Computed values

crystal	space group	functional	result
Sr$_3$Ir$_4$Ga$_4$	I$\bar{4}$3m	r2SCAN	strontium electric field gradient (V$_{zz}$) -12.5 ×10²¹ V/m²; EFG asymmetry parameter η at the Sr site 0.00; magnitude of C$_Q$(Sr) 91.8 MHz; highest zero-field quadrupole resonance frequency of the Sr nuclei 15.3 MHz; gallium electric field gradient (V$_{zz}$) -11.0 ×10²¹ V/m²; EFG asymmetry parameter η at the Ga site 0.00
CaY$_2$S$_4$	Cmcm	r2SCAN	calcium electric field gradient (V$_{zz}$) 2.91 ×10²¹ V/m²; EFG asymmetry parameter η at the Ca site 0.44; magnitude of C$_Q$(Ca) 2.87 MHz; highest zero-field quadrupole resonance frequency of the Ca nuclei 0.603 MHz; yttrium electric field gradient (V$_{zz}$) -3.04 ×10²¹ V/m²; EFG asymmetry parameter η at the Y site 0.33